According to r²SCAN+rVV10, In(101)/WN(101̄0), lattice match 3 has a work per unit area to separate the interface into two free surfaces of 0.989 J/m^2, a shortest interfacial contact distance of 2.35 Å and an interfacial contact potential of -1.13 eV. At the r²SCAN+rVV10 level, LaInO₃(001) covered by Cu(111) (remark: this method failed a lab check: a work of adhesion's change between two substrates) shows a reversible work per unit area to separate the interface into two free surfaces of 1.41 J/m^2, a Wad (capped at 2γ_metal) of 1.41 J/m^2 and a θc of 104 degrees.